Simulation summary

| Compound | Symmetry | System | Method | Remark | Result |
|---|---|---|---|---|---|
| Zn3Te2Se | Cc | Se(Zn) defect, Wyckoff position 4a (0.03, 0.42, 0.02) | r2SCAN+rVV10 with HSE06 band edges | further charges may be stable | unpaired electron count at charge +2 0.00; unpaired electron count at charge +1 1; unpaired electron count at charge 0 0.00; unpaired electron count at charge -2 0.00 |
| MnCuZn6 | P4/mmm | - | DFT (r2SCAN) | - | enthalpy of formation -0.07 eV/atom |